Simulation summary

We ran r²SCAN+rVV10 on Rb4ScNp3S8 (R-3m) and found that its mn* parallel to the (001) plane is 0.47 mₑ and its electron effective mass me* along the c direction is 0.90 mₑ. We ran r2SCAN on F4MgZn (Pnc2) and found that its energy above the ground-state hull is 6 meV atom⁻¹, its cohesive energy per atom is 4.32 eV atom⁻¹ and its calculated density is 4.16 g/cc. We ran PBEsol on MoPt2 (Fd-3m) and found that its enthalpy of formation is 0.16 eV atom⁻¹. We ran r²SCAN+rVV10 on ilmenite-type NaNbO3 (R-3) and found that its lattice thermal conductivity along the most conductive direction at room temperature (BTE, r2SCAN) is 6.76 W/(m·K). When Ba2SrSbO6 (Fm-3m) is calculated with r2SCAN, the saturation magnetic polarisation Js is 0.071 T and the P(EF) is -100 %. When AsInSi (Imm2) is calculated with r²SCAN+rVV10, the enthalpy of formation is -0.15 eV atom⁻¹. We ran r2SCAN on Li5N (P42/mnm) and found that its enthalpy of formation is -0.23 eV atom⁻¹. When Ga2O7Si2 (C2/c) (temperature: 300) is calculated with Boltzmann equation in r²SCAN, the directionally averaged lattice thermal conductivity κL at room temperature from the r2SCAN phonon BTE is 12.71 W/(m·K), the average relative linewidth ⟨Γ/ω⟩ at room temperature from the r2SCAN phonon Boltzmann equation is 1.22 % and the proportion of κL due to wave-like phonon tunnelling at room temperature (Boltzmann equation, r2SCAN) is 3.00 %. We ran HSE06 on AlBGaP3 (Imm2) (lattice parameters set to GaAlBAs3 values) and found that its lowest ω_opt(Γ) (< 0 if imaginary) is 122.5 1/cm. We ran r²SCAN+rVV10 on Cl12La7Pd (P-1) and found that its enthalpy of formation is -2.32 eV atom⁻¹. We ran r2SCAN on Ta2ZnGa2Al3 (P-4m2) and found that its average Bader volume per Ta atom is 20.2 Å³, its average Bader volume per Zn atom is 14.6 Å³, its average Bader volume per Ga atom is 17.6 Å³ and its average Bader volume per Al atom is 11.1 Å³. When a 2D sheet of Ga5InSe5Te (Cm) (1 monolayer) is calculated with PET-OMat-S+D3(BJ) (machine-learned potential), the energy of cleavage is 0.30 J/m^2. When AsGa5P4 (I-4m2) is calculated with PBEsol (remark: doubtful), the conduction-band effective mass is 0.28 mₑ. We ran PBEsol on GaHfInY (F-43m) and found that its mean density of states in a window of roughly ±0.2 eV centred on EF is 0.977 states/eV per atom and its ⟨vF⟩ is 3.646 10⁵ m/s. We ran r2SCAN on a (100)-oriented surface of AlCrLa3S7 (P21) (outermost layer La, subsurface LaS2) and found that its surface energy per unit area is 0.74 J/m^2. When a tin-on-indium antisite (Sn_In) in As4In2MgSn (I-42m) (at the defect's most favorable μ limit) is calculated with r²SCAN+rVV10 with HSE06 band edges, the defect formation enthalpy with the Fermi energy at midgap is -0.16 eV.